Simulation summary

## AgCuGeSe3 (Cc)
HSE06 + spin-orbit coupling results
hole mass in the heaviest direction: 2.5 m_e
hole density of states mass: 0.80 m_e
effective density of valence states at 300 K: 1.8e+19 per cm³